Simulation summary

Calculations on Ag6Si2O7 (P21) with HSE06 yield a calculated electronic band gap of 1.5 eV.

With r2SCAN, we obtain for Cs2WSe2S2 (#62) a mass per unit volume of 4.38 g/cm3, a decomposition energy (negative if stable) of 3 meV atom⁻¹ and a cohesive energy (E_coh) of 4.04 eV per atom.